| formula | symmetry | functional | result |
|---|---|---|---|
| Ta6NiAu | Pm-3 | r2SCAN | E$_f$ -0.05 eV atom⁻¹ |
| YMnSi$_2$ | Pnma | r2SCAN | E$_f$ -0.66 eV atom⁻¹ |
| tin(II) oxalate (SnC$_2$O$_4$) | C2/c | r2SCAN+rVV10 | avg. on-site spring constant k of Sn 134 N/m; avg. on-site spring constant k of C 874 N/m; avg. on-site spring constant k of O 422 N/m |
| Ti4RhIn3 | P4/mmm | r2SCAN | electronic DOS at the Fermi energy 0.81 per eV per atom |